DFT-HSE06 run on Zn2P2Se6(10-14) surface (R-3), outermost layer Se (out of ZnSe2), subsurface ZnSe (out of ZnSe2) and P, from the bulk band edges finished: surface ionization energy = 6.17 eV
DFT-HSE06 run on Mg2HgZn2Se5(100) surface (I-4m2), outermost layer Mg2HgZn2Se5, subsurface Mg2HgZn2Se5, from the bulk band edges finished: surface ionization energy = 6.08 eV
r2SCAN+rVV10 run on skippenite (Bi2TeSe2) (R-3m), (0001)-oriented surface finished: surface ionization energy = 5.85 eV
DFT-r2SCAN run on LiSr2Al(CN2)4(11-1) surface (C2/c), outermost layer LiAl, subsurface 3 N, from the bulk band edges finished: surface ionization energy = 6.62 eV
HISS run on Li3NbO4(010) surface (Pmn21), 11.2 Å thin film finished: surface ionization energy = 8.12 eV
vdW-DF-C09 run on InSe, sheet, uniaxially strained by +0.8% along a shortest lattice vector finished: ionization energy = 5.86 eV
DFT-r2SCAN run on ilmenite-type MnSnO3(0001) surface finished: surface ionization energy = 4.54 eV
DFT (LDA) run on Mg2AuGaSe4(100) surface (I-42m), 8.9 Å thin film finished: surface ionization energy = 5.91 eV